DFT results

Calculations on O vacancy in BaSr3O4 (Cmmm) (site 4h at 0.26 0 0.5) with DD-RSH-CAM (remark: further charges may be stable) yield a charge-state transition level (2+/+) referenced to the VBM of 3.28 eV, a charge-state transition level (2+/+) under the CBM of 2.36 eV, a charge-state transition level (+/0) referenced to the VBM of 4.84 eV and a charge-state transition level (+/0) under the CBM of 0.80 eV.

Calculations on Zr2InZn (#123) with DFT (PBEsol) yield a lowest optical phonon frequency at Γ (imaginary shown as negative) of 98.22 cm⁻¹, a basal-plane resistivity due to electron-phonon scattering at 300 K of 25.09 μΩ·cm, a phonon contribution to the c-axis resistivity at 300 K of 77.46 μΩ·cm, a λe-ph of 0.426 and an electronic MFP λe (T = 300 K) of 4.998 nm.